DFT results

| crystal | space group | method | result |
|---|---|---|---|
| Nb (niobium metal) | - | DFT-PBEsol | density of states within about 0.2 eV of the Fermi level 1.478 states/eV per atom; mean Fermi velocity 5.742 10⁵ m/s |
| hexagonal tungsten carbide | - | DFT (r2SCAN) | density of states within about 0.2 eV of the Fermi level 0.135 states/eV per atom |
| hexagonal Zn₅Sr | No. 191 | LAK | density of states within about 0.2 eV of the Fermi level 0.358 states/eV per atom |
| MgCu2Ge | Fm-3m | MS2 | density of states within about 0.2 eV of the Fermi level 0.249 states/eV per atom; mean Fermi velocity 7.633 10⁵ m/s |